{"formula": "Ti2WGa", "sg": "P4/mmm, tetragonal", "xc": "r²SCAN", "Ti 3d projected DOS at the Fermi level (states/eV per Ti atom)": 0.60, "W 5d projected DOS at the Fermi level (states/eV per W atom)": 0.48, "Ga 4s projected DOS at the Fermi level (states/eV per Ga atom)": 0.010, "Ga 4p projected DOS at the Fermi level (states/eV per Ga atom)": 0.25}
{"formula": "rhombohedral graphite (carbon)", "sg": "R-3m, rhombohedral", "case": "uniaxially strained by -0.75% along [11-20]", "xc": "vdW-DF2", "computed band gap E_g [eV]": 0.00, "experiment": "unstrained C (adamantine): band gap 5.6 eV (300 K)"}
{"formula": "film of TiAl3(001) [I4/mmm] on SrBi2Ta2O9(100) [Cmc21]", "xc": "r2SCAN+rVV10 with HSE06 band edges", "remark": "this method failed a lab check: a barrier's change between two metals on one substrate", "electron Schottky barrier [eV]": 0.676, "hole Schottky barrier [eV]": 3.06}
{"formula": "K2NaSbO4", "sg": "I-4, tetragonal", "case": "(100) facet, 15.3 Å thick", "xc": "PBEsol", "E_vac − E_VBM [eV]": 6.05}
{"formula": "NiZnGa2", "sg": "P42/mnm, tetragonal", "xc": "r²SCAN", "net spin moment [μB/atom]": 0.00}
{"formula": "Sr2InTaO6", "sg": "I4/m, tetragonal", "case": "In vacancy, at the chemical potential limit most favorable to the defect", "xc": "r2SCAN with HSE06 band edges", "remark": "The perfect crystal gains by a distortion that a defect or a carrier set off in another calculation, so it is probably unstable at 0 K, and these numbers are for the undistorted form", "formation energy (charge +1, Fermi level at VBM) [eV]": 3.03, "formation energy (charge 0, Fermi level at VBM) [eV]": 4.82, "formation energy (charge -1, Fermi level at VBM) [eV]": 6.78, "formation energy (charge -3, Fermi level at VBM) [eV]": 9.10}
{"formula": "SrScF5", "sg": "Immm", "xc": "r²SCAN", "m_e* along a [m₀]": 1.4, "m_e* along b [m₀]": 26}
{"formula": "Ag2AsPSe4", "sg": "P1", "case": "(1-10) surface, ending in Se over As, Se and Ag and, on the other side, ending in Se over P, Se and Ag", "xc": "r2SCAN+rVV10", "avg. surface energy γ_s [J m⁻²]": 0.39, "occupied surface-state energy referenced to the valence band top [eV]": 0.47, "half the trace of the mean surface stress tensor (tensile positive) [N/m]": 0.3}